DFT results

When NbOs₂B₆ in Cmcm is calculated with r2SCAN, the ρ_calc is 10.62 g/cm³, the E_coh is 7.01 eV atom⁻¹ and the density of states at the Fermi energy is 0.22 per eV per atom.